* Rb<sub>2</sub>ThS<sub>4</sub>H<sub>2</sub> (#12): r2SCAN+rVV10 energy separation ΔE to the next valence band 0.09 eV